Calculated properties

According to r2SCAN, Be2Ge2As3P (space group #5) (at 600 K) has a phononic part of the thermal conductivity for heat flow along the crystallographic a axis of 18 W/(m K), a b-direction phonon thermal conductivity k_ph of 19 W/(m K) and a κ_L,c of 18 W/(m K).
According to r2SCAN, Gd4Al4O11 (gadolinium aluminum oxide) (space group #6) (at 600 K) has a phononic part of the thermal conductivity for heat flow along the crystallographic a axis of 4.2 W/(m K), a b-direction phonon thermal conductivity k_ph of 3.8 W/(m K) and a κ_L,c of 3.6 W/(m K).
According to r²SCAN+U, Mn5CrO8 (manganese chromium oxide) (space group #12) (at 600 K) has a phononic part of the thermal conductivity for heat flow along the crystallographic a axis of 5.5 W/(m K), a b-direction phonon thermal conductivity k_ph of 6.5 W/(m K) and a κ_L,c of 6.7 W/(m K).
According to r2SCAN, CuScZrS4 (space group Imma) (at 600 K) has a κ_ph of 2.5 W/(m K), an isotope-pure lattice thermal conductivity (LTC) of 2.5 W/(m K), a κ_L at 100 nm grain size of 1.7 W/(m K), a thermal diffusivity of the lattice of 1.3 mm²/s, a volumetric heat capacity at constant volume of 2.00 MJ/(m³ K) and a heat-capacity-weighted anharmonic phonon linewidth as a percentage of frequency of 5.5.